| Crystal | Space group | Method | Remark | Result |
|---|---|---|---|---|
| orthorhombic YAlTe3 | Ama2, #40 | r2SCAN and r2SCAN+rVV10 | signs depend on the cell's orientation | ionic contribution to the electro-optic coefficient r33 1.35 pm/V; ionic contribution to the electro-optic coefficient r51 0.10 pm/V; ionic contribution to the electro-optic coefficient r23 -1.01 pm/V; ionic contribution to the electro-optic coefficient r13 0.74 pm/V; ionic contribution to the electro-optic coefficient r42 -0.37 pm/V |
| In2AlAsSe3 | Cm | r2SCAN and r2SCAN+rVV10 | signs depend on the cell's orientation | ionic contribution to the electro-optic coefficient r42 -1.51 pm/V; ionic contribution to the electro-optic coefficient r23 -0.14 pm/V; ionic contribution to the electro-optic coefficient r11 0.23 pm/V; ionic contribution to the electro-optic coefficient r31 -0.38 pm/V; ionic contribution to the electro-optic coefficient r51 0.02 pm/V; ionic contribution to the electro-optic coefficient r53 0.03 pm/V |
| tetragonal silica (SiO2) | I-42d, #122 | r2SCAN | signs depend on the cell's orientation | ionic contribution to the electro-optic coefficient r41 -0.16 pm/V; ionic contribution to the electro-optic coefficient r63 -0.10 pm/V |
| tetragonal ordered BaZr0.5Ti0.5N2 | P4mm, #99 | r2SCAN | signs depend on the cell's orientation | ionic contribution to the electro-optic coefficient r51 1.13 pm/V; ionic contribution to the electro-optic coefficient r13 0.88 pm/V; ionic contribution to the electro-optic coefficient r33 -0.02 pm/V |
| ZnGaON | Pca21 | r2SCAN | signs depend on the cell's orientation | ionic contribution to the electro-optic coefficient r33 0.50 pm/V; ionic contribution to the electro-optic coefficient r13 -0.69 pm/V; ionic contribution to the electro-optic coefficient r23 -0.63 pm/V; ionic contribution to the electro-optic coefficient r51 -0.36 pm/V; ionic contribution to the electro-optic coefficient r42 -0.26 pm/V |
| Ag2Al2TeS3 | C2 | r2SCAN | signs depend on the cell's orientation | ionic contribution to the electro-optic coefficient r32 1.26 pm/V; ionic contribution to the electro-optic coefficient r43 0.99 pm/V; ionic contribution to the electro-optic coefficient r52 0.88 pm/V; ionic contribution to the electro-optic coefficient r41 0.72 pm/V; ionic contribution to the electro-optic coefficient r63 0.56 pm/V; ionic contribution to the electro-optic coefficient r22 0.25 pm/V |
| SrCaAuSb | F-43m | r2SCAN and r2SCAN+rVV10 | signs depend on the cell's orientation | ionic contribution to the electro-optic coefficient r41 0.36 pm/V |
| tetragonal ordered CuGa0.5Al0.5S2 | I-42m, #121 | r2SCAN | signs depend on the cell's orientation | ionic contribution to the electro-optic coefficient r41 0.75 pm/V; ionic contribution to the electro-optic coefficient r63 -0.04 pm/V |
| orthorhombic SrPbSiO4 | P212121, #19 | r2SCAN | signs depend on the cell's orientation | ionic contribution to the electro-optic coefficient r63 1.81 pm/V; ionic contribution to the electro-optic coefficient r41 1.16 pm/V; ionic contribution to the electro-optic coefficient r52 -0.41 pm/V |
| orthorhombic magnesium metavanadate (MgV2O6) | Amm2, #38 | r2SCAN | signs depend on the cell's orientation | ionic contribution to the electro-optic coefficient r51 2.58 pm/V; ionic contribution to the electro-optic coefficient r33 0.07 pm/V; ionic contribution to the electro-optic coefficient r42 -0.49 pm/V; ionic contribution to the electro-optic coefficient r13 -0.38 pm/V; ionic contribution to the electro-optic coefficient r23 -0.07 pm/V |
| tetragonal copper thiophosphate (Cu3PS4) | I-42m, #121 | r2SCAN | signs depend on the cell's orientation | ionic contribution to the electro-optic coefficient r41 0.37 pm/V; ionic contribution to the electro-optic coefficient r63 0.00 pm/V |
| Zn2SeS | P3m1 | r2SCAN | signs depend on the cell's orientation | ionic contribution to the electro-optic coefficient r33 0.25 pm/V; ionic contribution to the electro-optic coefficient r13 -0.28 pm/V; ionic contribution to the electro-optic coefficient r51 -0.25 pm/V; ionic contribution to the electro-optic coefficient r22 -0.09 pm/V |